First-principles data

## Ba4Ga6O12S in I-43m, at 300 K
r2SCAN results
phonon frequency below which 50% of the heat is carried for a grain size of 100 nm: 41 cm^-1
phonon frequency below which 90% of the heat is carried for a grain size of 100 nm: 247 cm^-1

## CdLi$_{2}$Se$_{4}$Zr in P2/m
HSE06 results
computed direct gap E$_{g}$^dir: 1.17 eV
computed electronic band gap E$_{g}$ with SOC included: 1.09 eV

## AlIn$_{3}$N$_{4}$ in Cm
r2SCAN results
ε$_{s}$: 11.7

## AuCu$_{3}$/α-Ga$_{2}$O$_{3}$ (0001)
r2SCAN with HSE06 band edges results
remark: this method failed its lab check
n-type Schottky barrier: 1.77 eV
p-type Schottky barrier: 2.85 eV

## PaS$_{8}$Tl$_{3}$Y$_{3}$ in R-3m
r2SCAN+rVV10 results
net magnetization: 0.00 μB/atom

## CdGa4P4S in R3m, at 600 K
r2SCAN results
phonon thermal conductivity along the a axis: 12 W/mK
b-axis lattice thermal conductivity: 12 W/mK
lattice thermal conductivity κ$_{l}$ in the c direction: 4.6 W/mK

## AtFr$_{5}$O$_{6}$ in C2/m
r2SCAN+rVV10 results
density-of-states mass of conduction electrons: 0.43 m_0
conduction band effective density of states N$_{c}$ at 300 K: 7e+18 per cm³
splitting between the lowest and second-lowest conduction bands: 2.42 eV
m$_{h}$: 6.2 m_0
density-of-states mass m$_{d}$* for holes: 12 m_0
300 K effective density of valence-band states N$_{V}$: 1e+21 per cm³

## CdC$_{7}$H$_{2}$O$_{6}$·3H$_{2}$O in P1, electron carriers
HSE06 + SOC results
remark: The electrons are so heavy that they may hop rather than move in bands, which the calculation assumes
thermopower S with 1e+18 carriers/cm³ at 600 K: -771 μV K⁻¹
thermopower S with 1e+19 carriers/cm³ at 600 K: -573 μV K⁻¹
thermopower S with 1e+20 carriers/cm³ at 600 K: -375 μV K⁻¹
thermopower S with 1e+21 carriers/cm³ at 600 K: -175 μV K⁻¹

## Li4Mn3O8 in C2/m
r2SCAN+U results
mean atomic volume: 8.9 Å³/atom

## Zr4GeN2S in P-6m2
r2SCAN results
shear modulus: 78.9 GPa
modulus of elasticity in tension: 206 GPa
transverse contraction ratio: 0.30
ρ$_{calc}$: 6.69 g/cm3
B: 173 GPa
universal elastic anisotropy index: 0.82

## CdCN2 in I-42d, -1.5% biaxial strain in the (100) plane
PBEsol results
wavenumber of the lowest-lying optical phonon at the Brillouin zone centre (negative if imaginary): 27.95 cm^-1

## InP5 in Pmc21, electrons
r2SCAN + SOC results
remark: The undoped crystal's own electrons and holes change the coefficient by 10 μV/K or more up to 10¹⁸ per cm³ at 600 K and up to 10¹⁹ at 900 K, and the second set's often at heavier doping and lower temperature too. Those values hang on the gap, and on giving electrons and holes the same relaxation time. r2SCAN usually makes a gap too narrow. HSE06 gives these bands a gap of 0.90 eV
thermopower S with 1e+18 carriers/cm³ at 600 K: -541 μV K⁻¹
thermopower S with 1e+19 carriers/cm³ at 600 K: -380 μV K⁻¹
thermopower S with 1e+20 carriers/cm³ at 600 K: -204 μV K⁻¹
thermopower S with 1e+21 carriers/cm³ at 600 K: -100 μV K⁻¹